According to r²SCAN, AgZn3 (P-6m2) has a cell volume per atom of 15.0 Å³/atom.

At the PBEsol + SOC level, C14 CeOs2 shows an ω_p (E ∥ a) of 2.2 eV and a c-axis plasma frequency of 3.2 eV.

According to r²SCAN, InGa2Sb3 (Cmc21) has a lowest zone-centre optic mode frequency (negative when imaginary) of 32.24 cm-1, an orientation-averaged phonon thermal conductivity at 300 K of 12.94 W/mK and an average κ_L at 300 K (isotopically pure) of 13.06 W/mK.

According to r2SCAN + SOC, AlF6LiMg (P321) has a spin-orbit-induced spin splitting in the valence band of 15 meV and a spin-orbit-induced spin splitting in the conduction band of 0.00 meV.

At the r²SCAN level, Br6LiOs (R-3m) (at 1 GPa) shows a largest atomic spin magnetic moment of 2.041 μ_B.

According to r2SCAN+rVV10 with HSE06 band edges, a tungsten-on-niobium substitution in AgNbRb2S4 (Fddd) (at the defect's most favorable μ limit) has a midgap formation energy of 0.82 eV.

According to SevenNet-l3i5 (machine-learned potential), hexagonal Pd2Ge (P-62m) (+5.4% shear strain between [0001] and [11-20]) has a ΔE vs. the undeformed cell of 6.553 meV atom⁻¹ and a σ_shear of 2.506 GPa.

According to SOGGA, a freestanding sheet of copper(II) tetracyanoborate (CuB2C8N8) (C2/m) (1 layer thick) has a surface EA of 7.85 eV.

At the r2SCAN+rVV10 level, CsHf5S16Sc25Se32 (P2/m) shows a mass density of 4.18 g cm⁻³, a decomposition energy (negative if stable) of 43 meV atom⁻¹ and a cohesive energy (E_coh) of 5.42 eV per atom.

According to r2SCAN+U and HSE06, Cs2F6FeTl (Fm-3m) has a wavenumber of the most intense infrared band of 422 cm-1, an intensity of the strongest IR band of 2253 km/mol, a total IR intensity of 2992 km/mol and a maximum polar-mode LO frequency ω_LO of 510 cm-1.

At the r2SCANh level, tetragonal CsAuCl3 perovskite (I4/mmm) shows a formation enthalpy of -1.27 eV per atom.

At the r²SCAN level, Ca2GaRuO6 (P21/c) (at 300 K) shows a lattice contribution to the thermal conductivity parallel to a of 6.7 W/mK, a b-axis lattice thermal conductivity of 6.5 W/mK and a lattice thermal conductivity along the c axis of 7.3 W/mK.

At the r²SCAN level, the As2Ca8S5(130) surface (Cmc2_1) shows a surface ionisation energy of 3.69 eV.

At the r²SCAN level, rutile-type rhodium dioxide shows a mean imaginary dielectric constant ε₂ due to interband transitions at wavelengths of 800 to 2500 nm of 11.

According to LDA, AlInNi2Ta2 (P-4m2) has a bulk elastic modulus of 179 GPa.

At the r2SCAN+rVV10 level, Ca2LaN (P4/nmm) shows an interband part of Im ε(ω) at a photon energy of 3 eV of 3.2 and an interband part of Im ε(ω) at a photon energy of 5 eV of 3.6.

At the r²SCAN level, GaAlAsSb (Pmm2) shows a cell parameter a of 4.184 Å, a b of 4.189 Å, a lattice parameter c of 5.922 Å, a mass density of 4.693 g cm⁻³ and a ⟨d_NN⟩ of 2.530 Å.

At the MACE-MPA-0 (machine-learned potential) level, HfNZr (Pmn2_1) (remark: without LO-TO splitting) shows an ω_max(Γ) of 464 cm-1.

At the r²SCAN level, lanthanum aluminum germanide (LaAlGe) (I4_1md) shows a magnitude of C_Q(Al) of 3.09 MHz, a highest zero-field quadrupole resonance frequency of the Al nuclei of 0.895 MHz, an EFG V_zz (Ge) of -4.11 ×10²¹ V/m², a quadrupole asymmetry parameter for germanium of 0.68, a magnitude of C_Q(Ge) of 19.5 MHz and a highest zero-field quadrupole resonance frequency of the Ge nuclei of 3.12 MHz.

At the r2SCAN + SOC level, n-type conduction in Be2N3P (Cmc2_1) shows a (S²σ/τ)_max at T = 300 K of 15 ×10¹⁰ W/(m K² s), a (S²σ/τ)_max at T = 600 K of 48 ×10¹⁰ W/(m K² s) and a (S²σ/τ)_max at T = 900 K of 83 ×10¹⁰ W/(m K² s).

According to r²SCAN, FeSi64 (P-43m) has a formation enthalpy of 0.02 eV per atom.

At the r2SCAN+rVV10 with HSE06 band edges level, Pnma Ca2SiO4 (010) on top of R-3 CaPtF6 (01-12) shows a valence band lineup (Ca2SiO4 measured from CaPtF6) of 1.68 eV and a conduction band lineup (Ca2SiO4 measured from CaPtF6) of 2.96 eV.

According to r²SCAN, In3Mg2MnS8 (C2/m) has a shear elastic modulus of 26.1 GPa, a tensile modulus of 69.7 GPa, a Poisson's coefficient ν of 0.34, a mass density of 3.83 g cm⁻³, a bulk modulus B of 70.7 GPa and a universal anisotropic index of 1.5.

According to PET-OMAD-S (machine-learned potential), As4Ba2HfRh2Ti (C222) (remark: without LO-TO splitting) has an ω_max(Γ) of 293 cm-1.